{"formula": "ordered AlP0.375As0.625", "sg": "P2, no. 3", "xc": "r2SCAN", "cell volume (16 atoms) [Å³]": 350.9}
{"formula": "LaNi", "sg": "Cmcm, no. 63", "xc": "r2SCAN", "cell volume [Å³]": 181.9, "number of formula units Z": 4}
{"formula": "Ba7Pt3", "sg": "P63mc, no. 186", "xc": "r2SCAN", "cell volume (20 atoms) [Å³]": 805.6}
{"formula": "Ca2MgAl3", "sg": "R-3m, no. 166", "xc": "vdW-DF3-opt1", "cell volume (hexagonal axes, 18 atoms) [Å³]": 399.3}
{"formula": "SbS2", "sg": "C2/m, no. 12", "xc": "HSE06+D3", "cell volume [Å³]": 278.0, "number of atoms in the cell": 12, "volume per atom [Å³]": 23.16}
{"formula": "Ca2Pd3Au", "sg": "R-3m", "xc": "r2SCAN", "cell volume (hexagonal axes) [Å³]": 348.4, "number of formula units Z": 3}
{"formula": "Y2O3", "sg": "R-3c, no. 167", "xc": "PET-MAD-S 1.6 (machine-learned potential)", "cell volume (hexagonal axes, 30 atoms) [Å³]": 437.5}
{"formula": "BaSrTi2O6", "sg": "R3m", "xc": "MACE-MPA-0+D3(BJ) (machine-learned potential)", "cell volume (hexagonal axes, 30 atoms) [Å³]": 377.6}
{"formula": "CsKPdCl4", "sg": "Imma, no. 74", "xc": "PET-OMAD-S (machine-learned potential)", "cell volume (Z = 4) [Å³]": 906.7}
{"formula": "PaPtCu", "sg": "P63/mmc", "xc": "r2SCAN", "cell volume [Å³]": 109.3, "number of formula units Z": 2}
{"formula": "CoCrO2(OH)2", "sg": "Pmc21, no. 26", "xc": "r²SCAN+U+rVV10", "cell volume (16 atoms) [Å³]": 133.3, "volume per atom [Å³]": 8.330}
{"formula": "Li5Ag(PO4)2", "sg": "Pm", "xc": "r2SCAN", "cell volume [Å³]": 166.4, "number of formula units Z": 1, "volume per atom [Å³]": 10.40}
{"formula": "LiTeO2Br", "sg": "P21/m", "xc": "r²SCAN+rVV10", "cell volume (Z = 2) [Å³]": 170.6}
{"formula": "LuThAl6", "sg": "P-6m2, no. 187", "xc": "r²SCAN+SOC", "cell volume [Å³]": 159.8, "number of formula units Z": 1}
{"formula": "Ti2C", "sg": "P-3m1, no. 164", "xc": "r2SCAN", "cell volume (3 atoms) [Å³]": 39.84}
{"formula": "La6MnTe2", "sg": "P-62m, no. 189", "xc": "r2SCAN", "cell volume (9 atoms) [Å³]": 293.1}
{"formula": "YNi4Sb2", "sg": "P42/mnm, no. 136", "xc": "r2SCAN", "cell volume [Å³]": 225.1, "number of atoms in the cell": 14}
{"formula": "ScTi6C3", "sg": "R-3m, no. 166", "xc": "r2SCAN", "cell volume (hexagonal axes, 30 atoms) [Å³]": 427.5}
{"formula": "CrTiF6", "sg": "I4/mmm, no. 139", "xc": "r²SCAN+U", "cell volume [Å³]": 248.3, "number of formula units Z": 2}
{"formula": "Ta3NiB3", "sg": "Cmcm, no. 63", "xc": "r2SCAN", "cell volume [Å³]": 310.0, "number of atoms in the cell": 28}
{"formula": "claudetite (As2O3)", "sg": "P21/c", "xc": "PET-MAD (a learned potential that was trained on r²SCAN), at its own relaxed structure and not DFT's", "cell volume [Å³]": 325.8, "number of formula units Z": 4}
{"formula": "TaPt2Se4Te2", "sg": "C2/m, no. 12", "xc": "rVV10", "cell volume (18 atoms) [Å³]": 453.9}
{"formula": "In7AlAs8", "sg": "F-43m, no. 216", "xc": "r2SCAN", "cell volume [Å³]": 1774, "number of formula units Z": 4, "volume per atom [Å³]": 27.72}
{"formula": "Pb2Bi", "sg": "P63/mmc", "xc": "PBEsol", "cell volume [Å³]": 182.8, "number of formula units Z": 2, "volume per atom [Å³]": 30.46}
{"formula": "Pt3In", "sg": "I4/mmm, no. 139", "xc": "LDA", "cell volume (8 atoms) [Å³]": 126.7}
{"formula": "WReO6", "sg": "Fm-3m", "xc": "r2SCAN", "cell volume [Å³]": 428.8, "number of atoms in the cell": 32, "volume per atom [Å³]": 13.40}
{"formula": "Ca5As3", "sg": "P63/mcm, no. 193", "xc": "r²SCAN+rVV10", "cell volume (16 atoms) [Å³]": 415.2, "volume per atom [Å³]": 25.95}
{"formula": "Ti2W2C3", "sg": "Imm2, no. 44", "xc": "r²SCAN+D3(BJ)-ATM+SOC", "cell volume (Z = 2) [Å³]": 157.5}
{"formula": "BaCa2Ag4", "sg": "Immm, no. 71", "xc": "r2SCAN", "cell volume (Z = 2) [Å³]": 392.7}
{"formula": "Ti8Sb6Se9S16", "sg": "P1, no. 1", "xc": "r²SCAN+rVV10", "cell volume [Å³]": 1837, "number of formula units Z": 2}
{"formula": "Mg2La4HgSn", "sg": "Pmmm, no. 47", "xc": "LDA", "cell volume (8 atoms) [Å³]": 231.3, "volume per atom [Å³]": 28.92}
{"formula": "ScNi2Zn", "sg": "P4/mmm, no. 123", "xc": "LDA", "cell volume [Å³]": 50.70, "number of atoms in the cell": 4}